| compound | symmetry | case | measured | functional | remark | result |
|---|---|---|---|---|---|---|
| Ba₄As₂Se | Fd3̄m, no. 227 | - | - | HSE06 | - | theoretical VBM–CBM gap 1.6 eV |
| BaNbF₆ (barium niobium fluoride) | C2/m, no. 12 | - | - | r2SCAN | - | Weiss temperature -0.57 K |
| Zn₂SnSiO₆ | R3, no. 146 | - | - | rev-vdW-DF2 | - | theoretical VBM–CBM gap 2.5 eV |
| Sr₂ZnO₃ (strontium zinc oxide) | Pnma, no. 62 | bromine-on-oxygen substitution (site 1 of 3), on 1 of 24 sublattice sites | - | r2SCAN | - | lattice parameter a 7.321 Å; unit cell dimension b 3.530 Å; cell length c 14.11 Å; mean dopant-site bond length (CN = 2) 2.560 Å; ΔV/V (per-atom volumes) 4.061 % |
| SrGaPO | P3m1, no. 156 | - | - | MACE-MPA-0 (machine-learned potential) | - | modulus of rigidity (Hill average) 30.62 GPa; Young's modulus (Voigt–Reuss–Hill average) 77.76 GPa; elastic stiffness c11 104.8 GPa; elastic stiffness c12 34.96 GPa; elastic stiffness c13 37.60 GPa; elastic stiffness c33 80.27 GPa |
| Zr-Cu-Ga compound Zr₂Cu₂Ga | Immm, no. 71 | - | - | r2SCAN | - | mean Bader charge on zirconium atoms 1.33 e; mean Bader charge on copper atoms -1.03 e; mean Bader charge on gallium atoms -0.60 e |
| BaPb₂Hf₂S₇ (barium lead hafnium sulfide) | Cmc2₁, no. 36 | - | - | r²SCANh | - | magnetic moment per atom 0.0 μB per atom |
| MgGeO₃ | P2₁/m, no. 11 | biaxially strained by +1.2% in the (001) plane | unstrained MgGeO3 (phase not stated): refractive index = 1.741 (at 589 nm, least principal value) | HSE06+BSE | - | Eb^exc of the direct-exciton ground state 0.866 eV; E_opt (first bright exciton) 4.413 eV; real part of the complex refractive index at 589 nm with excitonic effects 1.754 |
| RbK₃S₂ (rubidium potassium sulfide) | Pmc2₁, no. 26 | - | - | r²SCAN+rVV10 | - | nearest-neighbour bond length d(K–S) 3.06 Å; nearest-neighbour bond length d(Rb–S) 3.33 Å |
| Hf₂TiNi₂Pt₂As₄ | Pm, no. 6 | - | - | r2SCAN | - | number of electrons in occupied 5d states per Pt atom 8.8; occupied Pt 5d band centre relative to EF -4.19 eV; number of electrons in occupied 4s states per As atom 1.6; occupied As 4s band centre relative to EF -12.31 eV; number of electrons in occupied 4p states per As atom 3.8; occupied As 4p band centre relative to EF -4.59 eV |
| ZnBe3Se4 | P-43m | N on Se's site | - | HSE06 | - | ε(0/1-) − Ev 0.19 eV; Ec − ε(0/1-) 3.37 eV |
| α-YSF | - | - | - | r2SCAN | - | hole Fröhlich mass 0.80 mₑ; electron Fröhlich mass 0.43 mₑ |
| CsMg₂Cd₂P₃ (cesium magnesium cadmium phosphide) | R3̄m, no. 166 | - | - | r²SCAN0 | - | average volume per atom 25 A^3/atom |
| CaMg(SO₄)₂ | P3̄m1, no. 164 | - | - | r2SCAN | - | elastic shear modulus 41.5 GPa; Young's modulus (Y) 107 GPa; Poisson's ratio 0.28; mass per unit volume 2.87 g/cm3; hydrostatic bulk modulus 78.6 GPa; AU 1.1 |
| Ce₂TeSe₃ | Pma2, no. 28 | - | - | r²SCAN+rVV10 | - | mean Bader charge on cerium atoms 1.77 e; mean Bader charge on tellurium atoms -0.34 e; mean Bader charge on selenium atoms -1.07 e |
| Ti2Mn2CoRhGe2 | P-4m2 | - | - | r2SCAN | - | absolute value of the nuclear quadrupole coupling constant of cobalt 5.08 MHz; highest NQR transition frequency for Co 1.09 MHz; EFG Vzz (Rh) 1.00 ×10²¹ V/m²; (Vxx − Vyy)/Vzz at the Rh site 0.00; EFG Vzz (Ge) 0.77 ×10²¹ V/m²; (Vxx − Vyy)/Vzz at the Ge site 0.97 |
| frolovite (Ca[B(OH)₄]₂) | - | - | - | r²SCAN+rVV10 | - | nearest-neighbour bond length d(H–O) 0.97 Å; nearest-neighbour bond length d(B–O) 1.46 Å; nearest-neighbour bond length d(Ca–O) 2.39 Å |
| Ti-Cr-Pd compound TiCrPd₁₄ | P4/mmm, no. 123 | - | - | r2SCAN | - | EFG Vzz (Ti) -1.17 ×10²¹ V/m²; (Vxx − Vyy)/Vzz at the Ti site 0.00; absolute value of the nuclear quadrupole coupling constant of titanium 7.00 MHz; highest NQR transition frequency for Ti 1.50 MHz; EFG Vzz (Cr) 1.40 ×10²¹ V/m²; (Vxx − Vyy)/Vzz at the Cr site 0.00 |
| 1T-PtS₂ | - | iron-on-platinum substitution, on 1 of 9 sublattice sites | - | OFR2 | doubtful: it includes the strain energy of another functional's geometry | substitutional energy 0.5 eV |
| NiIr₃Si₂ (nickel iridium silicide) | P4̄m2, no. 115 | - | - | r2SCAN | - | number of electrons in occupied 3d states per Ni atom 8.9; occupied Ni 3d band centre relative to EF -1.84 eV; number of electrons in occupied 5d states per Ir atom 8.1; occupied Ir 5d band centre relative to EF -3.06 eV; number of electrons in occupied 3p states per Si atom 2.8; occupied Si 3p band centre relative to EF -4.85 eV |
| Hf₂InN (hafnium indium nitride) | P6₃/mmc, no. 194 | - | - | HSE06 | - | lowest optical-branch frequency at the BZ center (negative for an imaginary mode) 51.28 cm-1 |
| CsTlZnF4 | P21/m | - | - | r2SCAN | - | formation energy relative to the convex hull 65 meV atom⁻¹; cohesive energy per atom 3.58 eV/atom; mass per unit volume 5.68 g/cm3; ΔEf with SOC -2.444 eV/atom |
| GaAl₄As₅ (gallium aluminum arsenide) | I4̄m2, no. 119 | - | - | MACE-MPA-0 (machine-learned potential) | - | lowest optical-branch frequency at the BZ center (negative for an imaginary mode) 66.58 cm-1 |
| Sc-Cr-Al compound ScCr₄Al₈ | I4/mmm, no. 139 | - | - | r2SCAN | - | ⟨V_Bader⟩(Sc) 12.6 Å³; ⟨V_Bader⟩(Cr) 17.1 Å³; ⟨V_Bader⟩(Al) 15.5 Å³ |
| Cu2GaAl2 | Pmmn | - | - | r2SCAN | - | single-crystal elastic constant C11 207 GPa; single-crystal elastic constant C12 31.3 GPa; single-crystal elastic constant C13 89.3 GPa; single-crystal elastic constant C22 212 GPa; single-crystal elastic constant C23 77.3 GPa; single-crystal elastic constant C33 196 GPa |
| BaPd2Zn3 | Cmcm | - | - | r2SCAN | - | spectral width of the indefinite-permittivity range 0.00 eV; interband ε2 averaged over 800–2500 nm 42 |
| hexagonal GaP | - | - | GaP (F-43m): electron mass = 0.25 m_e (n-type, cyclotron mass, B along [100], pulsed-field cyclotron resonance) | r2SCAN | doubtful | conduction-band effective mass 0.19 mₑ |
| CdZn₄Se₄S | Imm2, no. 44 | - | - | HSE06 | - | magnetic moment per atom 0.0 μB per atom |
| Y-Co-Ga compound Y₃Co₆Ga₂ | Im3̄m, no. 229 | - | - | r2SCAN | - | EFG Vzz (Ga) 3.91 ×10²¹ V/m²; (Vxx − Vyy)/Vzz at the Ga site 0.00; absolute value of the nuclear quadrupole coupling constant of gallium 16.2 MHz; highest NQR transition frequency for Ga 8.09 MHz |
| Ag₂CdSiS₂Se₂ | C2, no. 5 | - | - | HSE06 | - | minimum first-shell distance around Cd 2.592 Å; longest Cd bond length in the first coordination shell 2.673 Å |
| Ba-Pd-Ga compound BaPdGa₄ | Pmma, no. 51 | - | - | r2SCAN | - | nearest-neighbour bond length d(Pd–Ga) 2.40 Å; nearest-neighbour bond length d(Ba–Pd) 3.39 Å |
| Ca-Mg compound CaMg₁₂ | I4/mmm, no. 139 | - | - | r2SCAN | - | real relative permittivity (n² − k²) at 633 nm -27; imaginary part of the relative permittivity at 633 nm 13 |